First-principles data

MACE-MPA-0 (machine-learned potential) run on CdZnTe2 [P3m1] finished: conventional cell volume = 133.0 Å³, number of formula units Z = 1
MACE-MPA-0 (machine-learned potential) run on Co3Al [Pmmn] finished: volume of the conventional unit cell (8 atoms) = 91.67 Å³
PBEsol run on ZrPdZnIn [Imm2] finished: cell volume (8 atoms) = 139.0 Å³, volume per atom = 17.37 Å³
r2SCAN-L run on TiNb2Mo [Immm] finished: unit cell volume (Z = 2) = 137.3 Å³
PBEsol run on PbSrZr2O6 [Cmmm] finished: unit cell volume = 276.5 Å³, number of atoms in the cell = 20
SevenNet-0 (machine-learned potential) run on Sr3MgSi8 [R32] (remark: doubtful: it relaxed to a cell whose proportions differ from the given one's by over 8%) finished: conventional cell volume (hexagonal axes) = 811.3 Å³, number of atoms in the cell = 36
r2SCAN run on Nb5P4 [I4/m] finished: volume of the conventional unit cell (Z = 2) = 321.8 Å³
r2SCAN+rVV10 run on Mo3WSe12 [Cm] finished: volume of the conventional unit cell = 871.0 Å³, number of formula units Z = 2, volume per atom = 27.22 Å³
PET-OMat-S (machine-learned potential) run on Ta2C [P-31m] finished: unit cell volume (Z = 3) = 125.8 Å³, volume per atom = 13.98 Å³
PBE+D3(BJ) run on Zn2SO4 [P2/c] finished: volume of the unit cell = 198.1 Å³, number of atoms in the cell = 14, volume per atom = 14.15 Å³
r2SCAN+U run on V3O4 [P-1] finished: unit-cell volume = 73.15 Å³, number of atoms in the cell = 7
PET-MAD-S 1.6 (machine-learned potential) run on Sc2CuAuGa2 [Pmc21] finished: unit-cell volume = 208.1 Å³, number of atoms in the cell = 12
EAM (force field) run on L10 NiFe [P4/mmm] finished: unit cell volume = 20.64 Å³, number of formula units Z = 1
AM05 run on LiAgAl2Se3Te [P1] finished: cell volume V (8 atoms) = 201.7 Å³, volume per atom = 25.22 Å³
PBEsol run on Ca4LaSe5 [I4/mmm] finished: unit-cell volume = 514.7 Å³, number of atoms in the cell = 20
rev-vdW-DF2 run on GeBiTe3 [P-31m] finished: unit-cell volume (Z = 2) = 339.9 Å³